{"formula": "NaMgPd2", "sg": "P4/mmm", "xc": "r2SCAN meta-GGA", "minimum eigenvalue of the electron-phonon resistivity tensor ρe-ph at 300 K [micro-ohm cm]": 2.61, "electrical resistivity anisotropy ratio (max/min)": 1.58, "phonon contribution to the resistivity at 77 K (Ziman formula, r2SCAN meta-GGA) [micro-ohm cm]": 0.58, "r2SCAN phonon-limited TCR at 300 K [% per K]": 0.35, "Drude relaxation time at 300 K (r2SCAN) [fs]": 41.4, "r2SCAN plasma frequency [eV]": 6.31}
{"formula": "hexagonal Hf4InC2S", "sg": "P-6m2", "xc": "GGA-PBEsol", "minimum eigenvalue of the electron-phonon resistivity tensor ρe-ph at 300 K [micro-ohm cm]": 14.65, "electrical resistivity anisotropy ratio (max/min)": 2.43, "resistivity due to phonon scattering at 77 K, calculated with Ziman's formula [micro-ohm cm]": 2.54, "relative temperature coefficient of the electron-phonon resistivity, d(ln ρ)/dT, at 300 K [% per K]": 0.39, "Drude relaxation time at 300 K [fs]": 26.0, "unscreened plasma energy ħω_p calculated with the PBEsol functional [eV]": 3.21}
{"formula": "tetragonal PrCu2Si2", "sg": "I4/mmm", "xc": "r2SCAN meta-GGA", "minimum eigenvalue of the electron-phonon resistivity tensor ρe-ph at 300 K [micro-ohm cm]": 9.68, "electrical resistivity anisotropy ratio (max/min)": 1.07, "phonon contribution to the resistivity at 77 K (Ziman formula, r2SCAN meta-GGA) [micro-ohm cm]": 1.41, "r2SCAN phonon-limited TCR at 300 K [% per K]": 0.38, "Drude relaxation time at 300 K (r2SCAN) [fs]": 17.5, "r2SCAN plasma frequency [eV]": 5.26}
{"formula": "tetragonal ThSbTe", "sg": "P4/nmm", "xc": "r2SCAN meta-GGA", "minimum eigenvalue of the electron-phonon resistivity tensor ρe-ph at 300 K [micro-ohm cm]": 21.36, "electrical resistivity anisotropy ratio (max/min)": 21.98, "phonon contribution to the resistivity at 77 K (Ziman formula, r2SCAN meta-GGA) [micro-ohm cm]": 6.40, "r2SCAN phonon-limited TCR at 300 K [% per K]": 0.34, "Drude relaxation time at 300 K (r2SCAN) [fs]": 9.1, "r2SCAN plasma frequency [eV]": 4.15}
{"formula": "orthorhombic La2Ni2I", "sg": "Ama2", "xc": "GGA-PBEsol", "minimum eigenvalue of the electron-phonon resistivity tensor ρe-ph at 300 K [micro-ohm cm]": 71.95, "electrical resistivity anisotropy ratio (max/min)": 7.61, "resistivity due to phonon scattering at 77 K, calculated with Ziman's formula [micro-ohm cm]": 22.39, "relative temperature coefficient of the electron-phonon resistivity, d(ln ρ)/dT, at 300 K [% per K]": 0.347, "Drude relaxation time at 300 K [fs]": 11.7, "unscreened plasma energy ħω_p calculated with the PBEsol functional [eV]": 1.95}
{"formula": "cubic ThGe", "sg": "Fm-3m", "xc": "GGA-PBEsol", "minimum eigenvalue of the electron-phonon resistivity tensor ρe-ph at 300 K [micro-ohm cm]": 28.68, "electrical resistivity anisotropy ratio (max/min)": 1.00, "resistivity due to phonon scattering at 77 K, calculated with Ziman's formula [micro-ohm cm]": 4.73, "relative temperature coefficient of the electron-phonon resistivity, d(ln ρ)/dT, at 300 K [% per K]": 0.357, "Drude relaxation time at 300 K [fs]": 50.7, "unscreened plasma energy ħω_p calculated with the PBEsol functional [eV]": 1.83}
{"formula": "tetragonal ZrNi2Al5", "sg": "I4/mmm", "xc": "GGA-PBEsol", "minimum eigenvalue of the electron-phonon resistivity tensor ρe-ph at 300 K [micro-ohm cm]": 11.55, "electrical resistivity anisotropy ratio (max/min)": 2.20, "resistivity due to phonon scattering at 77 K, calculated with Ziman's formula [micro-ohm cm]": 1.67, "relative temperature coefficient of the electron-phonon resistivity, d(ln ρ)/dT, at 300 K [% per K]": 0.385, "Drude relaxation time at 300 K [fs]": 20.5, "unscreened plasma energy ħω_p calculated with the PBEsol functional [eV]": 4.11}
{"formula": "tetragonal LuCdIn2", "sg": "P4/mmm", "xc": "GGA-PBEsol", "minimum eigenvalue of the electron-phonon resistivity tensor ρe-ph at 300 K [micro-ohm cm]": 9.41, "electrical resistivity anisotropy ratio (max/min)": 1.07, "resistivity due to phonon scattering at 77 K, calculated with Ziman's formula [micro-ohm cm]": 2.02, "relative temperature coefficient of the electron-phonon resistivity, d(ln ρ)/dT, at 300 K [% per K]": 0.345, "Drude relaxation time at 300 K [fs]": 15.9, "unscreened plasma energy ħω_p calculated with the PBEsol functional [eV]": 5.58}
{"formula": "La3GaN", "sg": "R-3c", "xc": "GGA-PBEsol", "minimum eigenvalue of the electron-phonon resistivity tensor ρe-ph at 300 K [micro-ohm cm]": 54.91, "electrical resistivity anisotropy ratio (max/min)": 1.12, "resistivity due to phonon scattering at 77 K, calculated with Ziman's formula [micro-ohm cm]": 11.67, "relative temperature coefficient of the electron-phonon resistivity, d(ln ρ)/dT, at 300 K [% per K]": 0.352, "Drude relaxation time at 300 K [fs]": 6.7, "unscreened plasma energy ħω_p calculated with the PBEsol functional [eV]": 3.59}
{"formula": "tetragonal SnP", "xc": "GGA-PBEsol", "minimum eigenvalue of the electron-phonon resistivity tensor ρe-ph at 300 K [micro-ohm cm]": 5.59, "electrical resistivity anisotropy ratio (max/min)": 5.05, "resistivity due to phonon scattering at 77 K, calculated with Ziman's formula [micro-ohm cm]": 1.01, "relative temperature coefficient of the electron-phonon resistivity, d(ln ρ)/dT, at 300 K [% per K]": 0.376, "Drude relaxation time at 300 K [fs]": 11.5, "unscreened plasma energy ħω_p calculated with the PBEsol functional [eV]": 7.47}
{"formula": "cubic LaBi", "sg": "Fm-3m", "xc": "GGA-PBEsol", "minimum eigenvalue of the electron-phonon resistivity tensor ρe-ph at 300 K [micro-ohm cm]": 39.22, "electrical resistivity anisotropy ratio (max/min)": 1.00, "resistivity due to phonon scattering at 77 K, calculated with Ziman's formula [micro-ohm cm]": 7.87, "relative temperature coefficient of the electron-phonon resistivity, d(ln ρ)/dT, at 300 K [% per K]": 0.35, "Drude relaxation time at 300 K [fs]": 46.8, "unscreened plasma energy ħω_p calculated with the PBEsol functional [eV]": 1.63}
{"formula": "cubic NiBeSi", "sg": "F-43m", "xc": "GGA-PBEsol", "minimum eigenvalue of the electron-phonon resistivity tensor ρe-ph at 300 K [micro-ohm cm]": 14.57, "electrical resistivity anisotropy ratio (max/min)": 1.00, "resistivity due to phonon scattering at 77 K, calculated with Ziman's formula [micro-ohm cm]": 2.37, "relative temperature coefficient of the electron-phonon resistivity, d(ln ρ)/dT, at 300 K [% per K]": 0.38, "Drude relaxation time at 300 K [fs]": 4.6, "unscreened plasma energy ħω_p calculated with the PBEsol functional [eV]": 8.59}
{"formula": "cubic Sc3TlN", "sg": "Pm-3m", "xc": "GGA-PBEsol", "minimum eigenvalue of the electron-phonon resistivity tensor ρe-ph at 300 K [micro-ohm cm]": 20.26, "electrical resistivity anisotropy ratio (max/min)": 1.00, "line resistivity at 8 nm linewidth and 300 K (square cross-section) [micro-ohm cm]": 39.7}
{"formula": "beta-PdBi2", "xc": "r2SCAN meta-GGA", "minimum eigenvalue of the electron-phonon resistivity tensor ρe-ph at 300 K [micro-ohm cm]": 37.70}
{"formula": "hexagonal Li3IrPd2", "sg": "P-6m2", "xc": "r2SCAN meta-GGA", "minimum eigenvalue of the electron-phonon resistivity tensor ρe-ph at 300 K [micro-ohm cm]": 3.86, "electrical resistivity anisotropy ratio (max/min)": 43.91, "phonon contribution to the resistivity at 77 K (Ziman formula, r2SCAN meta-GGA) [micro-ohm cm]": 1.04, "r2SCAN phonon-limited TCR at 300 K [% per K]": 0.35, "Drude relaxation time at 300 K (r2SCAN) [fs]": 21.0, "r2SCAN plasma frequency [eV]": 6.38}
{"formula": "hexagonal MgB", "sg": "P63/mmc", "xc": "r2SCAN meta-GGA", "minimum eigenvalue of the electron-phonon resistivity tensor ρe-ph at 300 K [micro-ohm cm]": 5.84, "electrical resistivity anisotropy ratio (max/min)": 1.83, "phonon contribution to the resistivity at 77 K (Ziman formula, r2SCAN meta-GGA) [micro-ohm cm]": 0.30, "r2SCAN phonon-limited TCR at 300 K [% per K]": 0.56, "Drude relaxation time at 300 K (r2SCAN) [fs]": 25.6, "r2SCAN plasma frequency [eV]": 5.26}